crystal; symmetry; case; method; ΔH_fus at 1150 K (AIMD) [kJ/mol]; (V_liq − V_cryst)/V_cryst at T = 1150 K from ab initio MD [%]; ρ_liq (1150 K, AIMD) [g/cm^3]; mean atomic diffusivity D in the liquid phase (AIMD, 1150 K) [10⁻⁵ cm²/s]; electronic density of states at the Fermi level of the liquid at 1150 K from ab initio molecular dynamics [per eV and atom]; volume of the crystal at 1150 K from ab initio molecular dynamics [Å³ per atom]
BaAl4; I4/mmm; temperature: 1150, phases: both; r2SCAN; 113.0; 10.7; 2.94; 2.0; 0.48; 25.00